Computed values

- orthorhombic TeO$_{2}$ (P2$_{1}$2$_{1}$2$_{1}$): LDA conventional cell volume (12 atoms) 167.3 Å³
- tetragonal Ba$_{2}$Cu$_{3}$O$_{4}$Cl$_{2}$ (I4/mmm): optB88-vdW unit cell volume (22 atoms) 427.5 Å³, volume per atom 19.43 Å³